Computed values

CsNa2Fe2F7 (No. 139); PBE+U; cell volume V (24 atoms): 366.7 Å³